First-principles data

According to LAK, tetragonal Ti₂WPd (P4/mmm) has a formation energy of -0.27 eV/atom.
At the SevenNet-0 (machine-learned potential) level, hexagonal CaGaAsO (P6₃mc) shows a formation energy of -1.57 eV/atom.
According to r2SCAN, orthorhombic Ir₅In₆ (Immm) has a formation energy of -0.19 eV/atom.
At the RPA@r²SCAN level, tetragonal Au₂CuP (P4/mmm) shows a formation energy of 0.25 eV/atom.
According to r2SCAN, tetragonal Sr₂Pt₃ZnGe₄ (P4̄m2) has a formation energy of -0.76 eV/atom.
At the r²SCAN+D3(BJ)-ATM level, tetragonal ordered Mg₀.₂Zn₀.₈O (I4̄) shows a formation energy of -1.88 eV/atom.
At the r2SCAN level, tetragonal BaCuBiAs (P4/nmm) (remark: doubtful: it includes the strain energy of another functional's geometry) shows a formation energy of -0.64 eV/atom.
According to LAK, tetragonal V₃C₂ (P4/mbm) has a formation energy of -0.41 eV/atom.
At the r²SCAN+rVV10 level, triclinic Nd₆CuW₂O₁₃Cl₅ (P1̄) shows a formation energy of -3.04 eV/atom.
According to HSE06, monoclinic TlIn₂AlS₄ (C2/c) has a formation energy of -0.76 eV/atom.
At the PBEsol level, GeO2 (I4/m) shows a formation energy of -1.70 eV/atom. In experiments on GeO2 (hexagonal, P3121), the formation enthalpy is -552.3 kJ/mol (298 K).
At the r2SCAN level, Ba5PdN (C2/c) shows a formation energy of -0.39 eV/atom.
According to r2SCAN, Ti3NbC4 (Cmmm) has a formation energy of -0.92 eV/atom.
At the r2SCAN level, tetragonal Sc₃Pt₂Ga (P4/mmm) shows a formation energy of -1.12 eV/atom.
At the AM05 level, omeiite (OsAs₂) (Pnnm) shows a formation energy of -0.23 eV/atom.
At the r2SCAN level, cubic SrF2 (Fm-3m) shows a formation energy of -4.24 eV/atom. When it is measured, the formation enthalpy is -289 kcal/mol, or -4.177 eV/atom (298 K).
According to PET-OMat-S (machine-learned potential), Sr4Pd3Sn (Pmm2) has a formation energy of -0.59 eV/atom.
At the r2SCAN level, rhombohedral CaIrZnGe (R3m) shows a formation energy of -0.50 eV/atom.
At the vdW-DF3-opt2 level, Ca2Ru2Zn (Immm) (remark: doubtful: it includes the strain energy of another functional's geometry) shows a formation energy of -0.09 eV/atom.
At the r2SCAN level, cubic Ca₄IrGa₁₂ (Im3̄m) shows a formation energy of -0.43 eV/atom.
At the PBEsol level, Ti2WCo3Al3 (Amm2) shows a formation energy of -0.25 eV/atom.
According to PET-OMAD-S (machine-learned potential), monoclinic Lu₅ScBi₃Te₃ (Cm) has a formation energy of -0.88 eV/atom.
According to PBEsol, orthorhombic ordered Rb₀.₅Na₂.₅As (Immm) has a formation energy of -0.35 eV/atom.
According to SevenNet-0 (machine-learned potential), orthorhombic RuCuAl (Fmmm) (remark: doubtful: it relaxed to a cell whose proportions differ from the given one's by over 8%) has a formation energy of -0.08 eV/atom.
According to HSE06, hexagonal NbS (P6̄m2) (remark: doubtful: it includes the strain energy of another functional's geometry) has a formation energy of -1.05 eV/atom.
According to r2SCAN, Sc2TeS (R3m) has a formation energy of -1.72 eV/atom.
According to LDA, cubic MgZrNi₂ (Fm3̄m) has a formation energy of -0.36 eV/atom.
According to r2SCAN, monoclinic HfTi₂Mn₉ (C2/m) has a formation energy of -0.03 eV/atom.
According to r2SCAN, Cs2RbScF6 (I4/m) has a formation energy of -3.57 eV/atom.
According to MACE-MPA-0 (machine-learned potential), Co4PtMn3 (R3m) has a formation energy of 0.09 eV/atom.
At the PBEsol level, half-Heusler MgCuBi (F4̄3m) shows a formation energy of -0.13 eV/atom.
According to r2SCAN, tetragonal Nb₄VSi₃ (I4/mcm) has a formation energy of -0.71 eV/atom.